Ba2CuPuO6 in I4/m was studied in r²SCAN, where its electron density of states mass equals 19 m_e, its effective density of conduction states at 300 K equals 2e+21 per cm³, its distance to the next conduction band of its spin equals 0.34 eV, its hole mass equals 16 m_e, its hole density of states mass equals 16 m_e and its effective density of valence states at 300 K equals 1.7e+21 per cm³.

NaEuAs2O7 in C2 was studied in r²SCAN, where its electron density of states mass equals 11 m_e, its effective density of conduction states at 300 K equals 9e+20 per cm³, its distance to the next conduction band of its spin equals 3.30 eV, its distance to the conduction bottom of the other spin equals 3.27 eV, its hole mass equals 7.2 m_e and its hole density of states mass equals 5.0 m_e.

BaAg2SiTe2Se2 in Fmm2 was studied in r2SCAN+rVV10, where its electron density of states mass equals 0.21 m_e, its effective density of conduction states at 300 K equals 2.4e+18 per cm³, its distance to the next conduction band equals 1.52 eV, its hole mass equals 0.41 m_e, its hole density of states mass equals 0.42 m_e and its effective density of valence states at 300 K equals 6.8e+18 per cm³.

Within r2SCAN+U+rVV10, TlCo2CrCl8 in R-3 is found to have an electron density of states mass of 4.4 m_e, an effective density of conduction states at 300 K of 2.3e+20 per cm³, a distance to the next conduction band of its spin of 0.04 eV, a distance to the conduction bottom of the other spin of 1.29 eV, a hole mass of 6.9 m_e and a hole density of states mass of 11 m_e.